We ran PBE+U on PtMn3O7 (P21/m) (remark: another spin order may be lower) and found that its magnetic moment is 9.71 μB/formula unit.
When HfTiCoH4 (R3m) is calculated with r2SCANh, the total magnetic moment is 3.00 μB per formula unit.
When WMo2MnC2 (No. 7) is calculated with DFT-r2SCAN, the total spin moment per formula unit is 0.00 μB.
When Y3B (No. 63) is calculated with DFT-r2SCAN (remark: the magnetic order is undecided), the magnetic moment per formula unit is 0.2 μB.
We ran DFT-HSE06 on Ca8PbCu7F32 (Cmmm) (remark: the magnetic order is undecided) and found that its net magnetic moment is 1.00 μB per formula unit.
We ran DFT-r2SCAN on Y3AlC3 (No. 62) and found that its net moment is 0.00 μB/formula unit.
When MgAlB6 (Cmce) is calculated with DFT-r2SCAN, the M_tot is 0.00 μB per formula unit.
When Th3Si2 (No. 127) is calculated with LAK (remark: in its own antiferromagnetic order), the total spin moment is 0.00 μB per formula unit.